Computed values

Compound; Space group; Case; Method; a-axis κph within one 100 nm crystallite [W m-1 K-1]; κL along b in a single 100 nm grain [W m-1 K-1]; Lattice thermal conductivity along the c axis within a single 100 nm grain [W m-1 K-1]
PrLuO3; Pnma; at 300 K; r2SCAN; 1.9; 1.9; 1.8